Simulation summary

[DFT-r2SCAN] CuInPt2 (I4/mmm, no. 139): E_hull = 0.0 meV/atom, cohesive energy per atom = 4.85 eV per atom, electronic density of states at the Fermi level N(EF) = 0.27 per eV per atom, bare linear specific-heat coefficient γb = 2.52 mJ/(mol K²), ρ = 15.31 g/cm³, formation energy E_f calculated with spin–orbit coupling (SOC) = -0.408 eV per atom